formula; symmetry; method; lattice vibrational entropy at 100 K [J/(mol K)]; lattice vibrational entropy at 200 K [J/(mol K)]; lattice vibrational entropy at 298 K [J/(mol K)]; lattice vibrational entropy at 600 K [J/(mol K)]; lattice vibrational entropy at 1000 K [J/(mol K)]
cubic TiFeAl2; F-43m, No. 216; r2SCAN meta-GGA; 21.6; 62.0; 94.8; 159.2; 209.2